Mn4Ni3Pd (Im-3m, cubic) by LDA → unit-cell volume (16 atoms) 186.8 Å³
ordered Mg0.5Zn0.5S0.5Se0.5 (P3m1, trigonal) by LAK → unit-cell volume (4 atoms) 93.04 Å³
Mo2IrB2 (Pnnm, orthorhombic) by r2SCAN → unit-cell volume (20 atoms) 223.8 Å³
SrN (C2/m, monoclinic) by r²SCAN+SOC → unit-cell volume 343.0 Å³, number of atoms in the cell 16, volume per atom 21.44 Å³
ZnInAlS4 (I-4) by r2SCAN → unit-cell volume 318.0 Å³, number of atoms in the cell 14
Zr2NiAu (Pmc21, orthorhombic) by PET-OMat-S (machine-learned potential) → unit-cell volume 149.6 Å³, number of formula units Z 2
BaCrSb3 (Cmcm, orthorhombic) by PBE → unit-cell volume 613.2 Å³, number of formula units Z 4
Sc8CoZn3 (P63mc) by r2SCAN → unit-cell volume 480.7 Å³, number of formula units Z 2
Ag4Au5Ga (P-1, triclinic) by r2SCAN → unit-cell volume (10 atoms) 172.5 Å³
B4As3P (P-43m, cubic) by MS1 → unit-cell volume (Z = 1) 105.7 Å³
Na2ZnS2 (Ibam, orthorhombic) by r2SCAN → unit-cell volume (Z = 4) 417.0 Å³
Sc2LaNi (P4mm, tetragonal) by TM → unit-cell volume (Z = 1) 91.69 Å³